First-principles data

Mg3PdGa2Al3 (space group P31m), neutral Al vacancy, 27-atom cell by rSCAN => average DOS within approximately ±0.4 eV of the Fermi level 0.355 states/eV per atom